| compound | space group | method | result | lab value |
|---|---|---|---|---|
| CuAg5 | #12 | r²SCAN | plasma energy 8.80 eV; RMS Fermi velocity 13.7 ×10⁵ m/s; λ × ρ0 8.84 ×10⁻¹⁶ Ω m²; smallest principal plasma frequency 8.63 eV; maximum plasma energy ħω_p 8.92 eV; best-axis ρλ 8.45 ×10⁻¹⁶ Ω m² | - |
| Pd8SnAs2 | C2/m | r²SCAN | plasma energy 4.33 eV; RMS Fermi velocity 5.50 ×10⁵ m/s; λ × ρ0 15.2 ×10⁻¹⁶ Ω m²; smallest principal plasma frequency 3.81 eV; maximum plasma energy ħω_p 4.69 eV; best-axis ρλ 13.6 ×10⁻¹⁶ Ω m² | - |
| La6Ru2IrAu | #146 | r²SCAN | plasma energy 2.12 eV; RMS Fermi velocity 3.31 ×10⁵ m/s; λ × ρ0 38.0 ×10⁻¹⁶ Ω m²; smallest principal plasma frequency 1.98 eV; maximum plasma energy ħω_p 2.38 eV; best-axis ρλ 32.0 ×10⁻¹⁶ Ω m² | - |
| La2ScAg3Sn4 | P-4m2 | r²SCAN | plasma energy 2.30 eV; RMS Fermi velocity 4.79 ×10⁵ m/s; λ × ρ0 54.5 ×10⁻¹⁶ Ω m²; smallest principal plasma frequency 0.94 eV; maximum plasma energy ħω_p 2.73 eV; best-axis ρλ 41.4 ×10⁻¹⁶ Ω m² | - |
| Mn2CuZn6 | #191 | r²SCAN | plasma energy 3.86 eV; RMS Fermi velocity 4.99 ×10⁵ m/s; λ × ρ0 18.1 ×10⁻¹⁶ Ω m²; smallest principal plasma frequency 3.61 eV; maximum plasma energy ħω_p 4.31 eV; best-axis ρλ 15.5 ×10⁻¹⁶ Ω m² | - |
| Y3HfAl8 | #160 | r²SCAN | plasma energy 3.01 eV; RMS Fermi velocity 4.25 ×10⁵ m/s; λ × ρ0 24.4 ×10⁻¹⁶ Ω m²; smallest principal plasma frequency 2.49 eV; maximum plasma energy ħω_p 3.24 eV; best-axis ρλ 21.3 ×10⁻¹⁶ Ω m² | - |
| Nb2VW | P4/mmm | r²SCAN | plasma energy 4.39 eV; RMS Fermi velocity 4.07 ×10⁵ m/s; λ × ρ0 12.4 ×10⁻¹⁶ Ω m²; smallest principal plasma frequency 4.32 eV; maximum plasma energy ħω_p 4.53 eV; best-axis ρλ 12.2 ×10⁻¹⁶ Ω m² | - |
| CoPd4Cu | #123 | r²SCAN | plasma energy 6.26 eV; RMS Fermi velocity 5.21 ×10⁵ m/s; λ × ρ0 7.77 ×10⁻¹⁶ Ω m²; smallest principal plasma frequency 5.14 eV; maximum plasma energy ħω_p 6.74 eV; best-axis ρλ 6.18 ×10⁻¹⁶ Ω m² | - |
| Mg2Cu2In | #127 | r²SCAN | plasma energy 6.35 eV; RMS Fermi velocity 10.4 ×10⁵ m/s; λ × ρ0 13.4 ×10⁻¹⁶ Ω m²; smallest principal plasma frequency 5.83 eV; maximum plasma energy ħω_p 7.29 eV; best-axis ρλ 10.6 ×10⁻¹⁶ Ω m² | - |
| Sr2Rh2CuGe3 | #38 | r²SCAN | plasma energy 3.14 eV; RMS Fermi velocity 3.81 ×10⁵ m/s; λ × ρ0 21.0 ×10⁻¹⁶ Ω m²; smallest principal plasma frequency 2.80 eV; maximum plasma energy ħω_p 3.60 eV; best-axis ρλ 17.3 ×10⁻¹⁶ Ω m² | - |
| α-Ti2Se | - | r²SCAN | plasma energy 1.44 eV; RMS Fermi velocity 1.43 ×10⁵ m/s; λ × ρ0 37.7 ×10⁻¹⁶ Ω m²; smallest principal plasma frequency 1.20 eV; maximum plasma energy ħω_p 1.76 eV; best-axis ρλ 24.9 ×10⁻¹⁶ Ω m² | - |
| Cu | - | r²SCAN | plasma energy 9.25 eV; RMS Fermi velocity 11.5 ×10⁵ m/s; λ × ρ0 6.59 ×10⁻¹⁶ Ω m² | plasma energy 8.88 eV (Drude fit to measured dielectric function) |
| BaPd2Zn | #166 | r²SCAN | plasma energy 4.74 eV; RMS Fermi velocity 7.38 ×10⁵ m/s; λ × ρ0 17.1 ×10⁻¹⁶ Ω m²; smallest principal plasma frequency 3.24 eV; maximum plasma energy ħω_p 5.34 eV; best-axis ρλ 14.0 ×10⁻¹⁶ Ω m² | - |
| MgAgGa3 | P21/m | r²SCAN | plasma energy 6.13 eV; RMS Fermi velocity 9.86 ×10⁵ m/s; λ × ρ0 14.0 ×10⁻¹⁶ Ω m²; smallest principal plasma frequency 5.53 eV; maximum plasma energy ħω_p 6.52 eV; best-axis ρλ 12.8 ×10⁻¹⁶ Ω m² | - |
| ordered Hf0.75Zr0.25Co | #166 | r²SCAN | plasma energy 4.24 eV; RMS Fermi velocity 5.18 ×10⁵ m/s; λ × ρ0 15.0 ×10⁻¹⁶ Ω m²; smallest principal plasma frequency 4.24 eV; maximum plasma energy ħω_p 4.26 eV; best-axis ρλ 14.9 ×10⁻¹⁶ Ω m² | - |
| BaZnAl2 | #166 | r²SCAN | plasma energy 4.16 eV; RMS Fermi velocity 5.44 ×10⁵ m/s; λ × ρ0 17.5 ×10⁻¹⁶ Ω m²; smallest principal plasma frequency 3.42 eV; maximum plasma energy ħω_p 4.48 eV; best-axis ρλ 15.9 ×10⁻¹⁶ Ω m² | - |
| Ba3Pd4Sb4 | #47 | r²SCAN+rVV10 | plasma energy 3.09 eV; RMS Fermi velocity 5.65 ×10⁵ m/s; λ × ρ0 30.6 ×10⁻¹⁶ Ω m²; smallest principal plasma frequency 2.84 eV; maximum plasma energy ħω_p 3.36 eV; best-axis ρλ 26.5 ×10⁻¹⁶ Ω m² | - |
| ScIr2B2 | I4/mmm | r²SCAN | plasma energy 5.28 eV; RMS Fermi velocity 6.35 ×10⁵ m/s; λ × ρ0 11.7 ×10⁻¹⁶ Ω m²; smallest principal plasma frequency 4.74 eV; maximum plasma energy ħω_p 6.23 eV; best-axis ρλ 8.15 ×10⁻¹⁶ Ω m² | - |
| La2MnCo2 | #71 | r²SCAN | plasma energy 2.36 eV; RMS Fermi velocity 2.41 ×10⁵ m/s; λ × ρ0 23.2 ×10⁻¹⁶ Ω m²; smallest principal plasma frequency 1.93 eV; maximum plasma energy ħω_p 2.74 eV; best-axis ρλ 17.6 ×10⁻¹⁶ Ω m² | - |
| Ca3Cu8Ga3 | C2/m | r²SCAN | plasma energy 4.40 eV; RMS Fermi velocity 5.48 ×10⁵ m/s; λ × ρ0 15.0 ×10⁻¹⁶ Ω m²; smallest principal plasma frequency 3.89 eV; maximum plasma energy ħω_p 4.91 eV; best-axis ρλ 11.6 ×10⁻¹⁶ Ω m² | - |
| ordered ZrGa1.5Al1.5 | #47 | r²SCAN | plasma energy 6.32 eV; RMS Fermi velocity 7.74 ×10⁵ m/s; λ × ρ0 10.4 ×10⁻¹⁶ Ω m²; smallest principal plasma frequency 6.05 eV; maximum plasma energy ħω_p 6.80 eV; best-axis ρλ 9.34 ×10⁻¹⁶ Ω m² | - |
| HfTa2Sb | #63 | r²SCAN | plasma energy 3.21 eV; RMS Fermi velocity 4.03 ×10⁵ m/s; λ × ρ0 21.2 ×10⁻¹⁶ Ω m²; smallest principal plasma frequency 1.67 eV; maximum plasma energy ħω_p 3.78 eV; best-axis ρλ 15.0 ×10⁻¹⁶ Ω m² | - |
| DyAl3 | #221 | r²SCAN | plasma energy 6.13 eV; RMS Fermi velocity 10.3 ×10⁵ m/s; λ × ρ0 14.1 ×10⁻¹⁶ Ω m² | - |
| TiMoIr6 | P4/mmm | r²SCAN | plasma energy 5.31 eV; RMS Fermi velocity 6.91 ×10⁵ m/s; λ × ρ0 13.0 ×10⁻¹⁶ Ω m²; smallest principal plasma frequency 5.28 eV; maximum plasma energy ħω_p 5.33 eV; best-axis ρλ 12.9 ×10⁻¹⁶ Ω m² | - |